At the r2SCAN meta-GGA level, tetragonal HfZr2Pd3Pt6 [P4/mmm] shows a unit cell volume (Z = 1) of 193.7 Å³.

According to PET-OMAD-S+D3(BJ) (machine-learned potential), monoclinic ordered Ca2PCl0.5Br0.5 [P2/m] has a unit cell volume (8 atoms) of 192.4 Å³.

According to r2SCAN+D3(BJ), B2NP [Amm2] has a conventional cell volume of 300.6 Å³ and a number of atoms in the cell of 24.

According to DFT (PBEsol), Ta4WC5 [Immm] has a volume of the unit cell of 216.2 Å³ and a number of atoms in the cell of 20.

At the DFT (PBEsol) level, rhombohedral Y2PtAl3 [R-3m] shows a unit cell volume (hexagonal axes, 18 atoms) of 340.7 Å³.

At the r2SCAN meta-GGA level, NiAs-type ScTe [P63/mmc] shows a unit cell volume (4 atoms) of 102.6 Å³.

At the PET-OMat-S (machine-learned potential) level, LuZrBi [P4/nmm] shows a cell volume of 157.4 Å³ and a number of formula units Z of 2.

According to DFT (PBEsol), rhombohedral Na3LuBr6 [R3] has a volume of the conventional unit cell (hexagonal axes, Z = 3) of 895.7 Å³ and a volume per atom of 29.86 Å³.

At the BEEF-vdW level, orthorhombic HfRu2Ga [Immm] shows a unit cell volume of 124.3 Å³ and a number of atoms in the cell of 8.

According to PET-OMAD-S (machine-learned potential), Cu2Te [I41/amd] has a unit cell volume of 237.5 Å³, a number of formula units Z of 4 and a volume per atom of 19.79 Å³.

According to DFT (PBE), orthorhombic CsLuSeTe [Pmm2] has a cell volume V of 188.8 Å³ and a number of formula units Z of 1.

At the r2SCAN+rVV10 level, triclinic Hg4SbCl5 [P1] shows a cell volume of 279.3 Å³, a number of atoms in the cell of 10 and a volume per atom of 27.93 Å³.

According to r2SCAN+D3(BJ)-ATM, orthorhombic Zr2TiTe2 [Cmcm] has a unit cell volume of 491.1 Å³ and a number of formula units Z of 4.

According to BLYP, rhombohedral AgTaO3 [R3c] has a unit cell volume (hexagonal axes) of 387.3 Å³ and a number of atoms in the cell of 30.

According to DFT (PBEsol), orthorhombic W2AuPd3 [Pmm2] has a cell volume (6 atoms) of 89.83 Å³.

According to RPBE, MnP-type CrP [Pnma] has a unit cell volume of 99.32 Å³ and a number of formula units Z of 4.